Calculated properties

* CsNpTeSe (space group R3m): r2SCAN+rVV10 splitting between the top valence band and the next same-spin band 0.11 eV
* SiO2 (space group P6322), -2.4% uniaxial strain along [11-20]: DFT (PBEsol) (remark: doubtful: the cells may differ in a second way, such as a distortion that only some of them made, so their differences needn't come from the stated change) orientationally averaged effective hole mass (harmonic average) 1.981 mₑ, E(ε) − E(0) 0.809 meV per atom, longitudinal stress in uniaxial tension (+) or compression (−) -0.831 GPa
* CdZn$_4$Se$_2$Te$_3$ (space group Cm), (010) surface, 6.3 Å thick: vdW-DF2 calculated E$_g$ (direct) 1.424 eV
* CaTi2O4-type magnesium aluminium oxide, uniaxial [001] strain of +1%: r2SCAN+D3(BJ)-ATM lowest optical phonon frequency at Γ (imaginary shown as negative) 120.8 cm-1, ε$_∞$ (isotropic average) 3.086, directionally averaged long-wavelength refractive index 1.757; vs observed: unstrained MgAl2O4 (Fd-3m): electronic permittivity = 2.96 (square of refractive index); unstrained MgAl2O4 (cubic spinel, Fd-3m): refractive index = 1.72 (ceramic)
* a-(SiO$_2$)$_{0.677}$(ZnO)$_{0.148}$(CaO)$_{0.116}$(P$_2$O$_5$)$_{0.058}$: r2SCAN with HSE06's shift (remark: a learned potential made the glass) calculated Tauc band gap 5.801 eV, n at 633 nm 1.548
* SrAl$_2$Sb$_2$ (space group R-3m), mobile electrons: HSE06 with spin–orbit coupling thermoelectric power at 300 K and a carrier density of 1e+18 cm⁻³ -498 μV K⁻¹, thermoelectric power at 300 K and a carrier density of 1e+19 cm⁻³ -304 μV K⁻¹, thermoelectric power at 300 K and a carrier density of 1e+20 cm⁻³ -126 μV K⁻¹, thermoelectric power at 300 K and a carrier density of 1e+21 cm⁻³ -29 μV K⁻¹
* TmAgTe2 (thulium silver telluride) (space group P3m1): HSE06 hybrid DFT (remark: 4f levels left out) calculated energy band gap 1.79 eV
* La4ZnGaN (space group Cmcm): r2SCAN meta-GGA real part ε$_1$ of the complex permittivity for 633 nm light -0.07, imaginary part of the relative permittivity at 633 nm 19
* ScY$_2$P (space group R-3m): MACE-MPA-0 (machine-learned potential) lowest optical phonon frequency at Γ (imaginary shown as negative) 69.57 cm-1
* quartz-type germanium(IV) oxide, defect pair of phosphorus at the germanium position and the germanium vacancy: r2SCAN meta-GGA (remark: the host may rearrange around P_Ge–v_Ge(+1); P_Ge–v_Ge can rearrange into a lower defect; v_Ge can rearrange into a lower defect) pairing energy for (P$_{\mathrm{Ge}}$–V$_{\mathrm{Ge}}$)$^{+1}$ formed from P$_{\mathrm{Ge}}^{+1}$ + V$_{\mathrm{Ge}}^{0}$ (positive if bound) 1.31 eV
* EuZnH$_4$ (space group Pnma): r2SCAN+U mean Eu spin moment together with the spin it induces in its surroundings 7 μ_B
* Ag2Al2TeSe3 (space group C2), (110) surface, ending in Te over Al and, on the other side, ending in Ag over Se: r2SCAN+rVV10 average surface formation energy 0.51 J/m^2, directionally averaged mean tensile surface stress f 0.2 N/m